Simulation summary

According to HSE06, TiMo5 in Cmmm, no. 65 (on the lattice of HfMo5) has a theoretical band gap of 0.0 eV.

At the r2SCAN level, Mg3HgS4 in Cmmm, no. 65 shows a mean electron effective mass of 0.25 electron masses.